First-principles data

Compound  Space group  Theory  Result
Ta-Ag-Ni compound Ta2Ag9Ni  No. 123  DFT (PBEsol)  unit-cell volume 197.5 Å³; number of atoms in the cell 12; volume per atom 16.46 Å³
Ba3SrN4Cl2  No. 1  HSE06 hybrid DFT  unit-cell volume 227.7 Å³; number of formula units Z 1; volume per atom 22.77 Å³